* Ti$_{3}$Sn (space group Pm$\bar{3}$m, No. 221): DFT-r2SCAN volume of the unit cell (Z = 1) 71.82 Å³
* Sr8ZnGa2 (space group C2/m): DFT-r2SCAN volume of the unit cell (22 atoms) 856.7 Å³
* Mg$_{4}$Se$_{3}$O (space group Pm$\bar{3}$m, No. 221): LAK volume of the unit cell (8 atoms) 146.6 Å³
* MgZn$_{2}$O$_{3}$ (space group F222, No. 22): DFT-PBE volume of the unit cell (24 atoms) 295.5 Å³
* Hg$_{2}$Ge (space group Fm$\bar{3}$m, No. 225): PET-OMAD-S (machine-learned potential) volume of the unit cell (Z = 4) 283.9 Å³
* Eu$_{3}$SiO (space group Pm$\bar{3}$m, No. 221): DFT-r2SCAN volume of the unit cell (Z = 1) 117.0 Å³, volume per atom 23.39 Å³
* MnFeCo$_{2}$Ni$_{4}$ (space group Pmm2, No. 25): MACE-MPA-0 (machine-learned potential) volume of the unit cell (Z = 1) 91.04 Å³, volume per atom 11.38 Å³
* V2B5 (space group R-3m): DFT-r2SCAN volume of the unit cell (hexagonal axes, Z = 6) 327.6 Å³, volume per atom 7.800 Å³
* ScAlN$_{2}$ (space group Pmmm, No. 47): DFT (LDA) volume of the unit cell 114.2 Å³, number of formula units Z 3
* Zr$_{4}$PdPt (space group P4/mmm, No. 123): optB88-vdW volume of the unit cell 120.3 Å³, number of atoms in the cell 6
* La$_{2}$ZnSnO$_{6}$ (space group P2$_{1}$/c, No. 14): DFT-r2SCAN volume of the unit cell 262.6 Å³, number of atoms in the cell 20
* Ba$_{4}$SrPbN$_{2}$Bi$_{2}$ (space group Cmmm, No. 65): DFT-HSE06 volume of the unit cell 636.3 Å³, number of atoms in the cell 20
* rock-salt SrTe (space group Fm-3m): DFT-PBEsol volume of the unit cell (8 atoms) 289.5 Å³, volume per atom 36.19 Å³
* Li$_{4}$GeO$_{4}$ (lithium orthogermanate) (space group Cmcm, No. 63): MACE-MPA-0 (machine-learned potential) volume of the unit cell 364.2 Å³, number of atoms in the cell 36
* galena (PbS) (space group Fm-3m): DFT-PBEsol volume of the unit cell (8 atoms) 205.6 Å³, volume per atom 25.70 Å³
* Co$_{4}$HfZrSi$_{4}$ (space group Cmmm, No. 65): DFT-PBE volume of the unit cell 268.9 Å³, number of atoms in the cell 20
* LiSc (space group Pm$\bar{3}$m, No. 221): PET-MAD-S 1.6 (machine-learned potential) volume of the unit cell (Z = 1) 42.43 Å³
* Zr$_{12}$ON$_{3}$ (space group P312, No. 149): DFT-PBEsol volume of the unit cell 283.6 Å³, number of atoms in the cell 16
* CuPt-ordered In2AsSb (space group R3m): DFT-PBE volume of the unit cell (hexagonal axes) 400.2 Å³, number of atoms in the cell 12
* Cs$_{2}$ZnSnCl$_{6}$ (space group Fm$\bar{3}$m, No. 225): DFT-r2SCAN volume of the unit cell 1171 Å³, number of atoms in the cell 40
* rock-salt magnesium monosulfide: rev-vdW-DF2 volume of the unit cell (8 atoms) 140.5 Å³
* CdBe$_{4}$S$_{2}$Se$_{3}$ (space group Imm2, No. 44): PET-OMat-S (machine-learned potential) volume of the unit cell 363.5 Å³, number of atoms in the cell 20
* RhNiCu (space group P3m1, No. 156): DFT-r2SCAN volume of the unit cell (3 atoms) 36.57 Å³
* Ta$_{4}$Nb$_{7}$ (space group P$\bar{1}$, No. 2): DFT-r2SCAN volume of the unit cell (11 atoms) 198.4 Å³
* Ta2Nb2AsP3 (space group Pmm2): DFT-PBEsol volume of the unit cell 127.3 Å³, number of atoms in the cell 8
* VFe$_{3}$ (space group P4/mmm, No. 123): DFT-r2SCAN volume of the unit cell 48.40 Å³, number of atoms in the cell 4, volume per atom 12.10 Å³
* In3BN2P2 (space group P3m1): DFT-r2SCAN volume of the unit cell (8 atoms) 136.5 Å³
* NaAg$_{2}$Te$_{2}$ (space group P$\bar{3}$m1, No. 164): DFT-r2SCAN volume of the unit cell 136.8 Å³, number of atoms in the cell 5, volume per atom 27.37 Å³
* LiCu$_{2}$P$_{2}$ (space group I4/mmm, No. 139): DFT-r2SCAN volume of the unit cell (Z = 2) 141.3 Å³
* Al$_{4}$BP$_{5}$ (space group R3m, No. 160): vdW-DF2 volume of the unit cell (hexagonal axes, Z = 3) 594.8 Å³
* Zn$_{2}$Hg$_{4}$Se$_{5}$Te (space group P3m1, No. 156): DFT-r2SCAN volume of the unit cell (12 atoms) 338.0 Å³
* C$_{28}$H$_{26}$Ge$_{2}$ (space group P$\bar{1}$, No. 2): rVV10 volume of the unit cell (56 atoms) 582.3 Å³